formula  space group  system  functional  remark  result
Ta2Pd4Ag2Hg  Cm  -  DFT-PBEsol  -  density of states within about 0.4 eV of the Fermi level 0.486 states/eV per atom; energy of mixing from Ta2Pd4Hg3 and Ta2Pd4Ag3 in the C2/m structure -19.07 meV/atom
CrZn₁₂  Im-3  -  DFT-r2SCAN  not the ground state  density of states within about 0.4 eV of the Fermi level 0.341 states/eV per atom; spin polarisation near the Fermi level 3.05 %; largest spin moment on one atom 3.394 μB
Al₁₂CoNi₂  C2/m  -  DFT-r2SCAN  -  density of states within about 0.4 eV of the Fermi level 0.355 states/eV per atom
Br₄Cl₂Cs₂Ru  I4/mmm  -  DFT-HSE06  -  density of states within about 0.4 eV of the Fermi level 0.005 states/eV per atom; largest spin moment on one atom 1.552 μB
AgAu₃Rh₂Zn₆  I4mm  -  HSE03  -  density of states within about 0.4 eV of the Fermi level 0.216 states/eV per atom; energy of mixing from RhAu2Zn3 and RhAg2Zn3 in the P4/mmm structure -7.203 meV/atom
AlGa₃La₂Rh₄  C222  mercury substitutional on gallium (5-fold site), 1 in 9  r²SCAN+D3(BJ)-ATM  -  density of states within about 0.4 eV of the Fermi level 0.512 states/eV per atom
Ag₁₃In₃  Amm2  +1% uniaxial strain along [100]  DFT (LDA)  -  density of states within about 0.4 eV of the Fermi level 0.296 states/eV per atom
GeNi₂SiTi  P4/mmm  2 + 2 superlattice  r²SCAN-L  -  density of states within about 0.4 eV of the Fermi level 0.737 states/eV per atom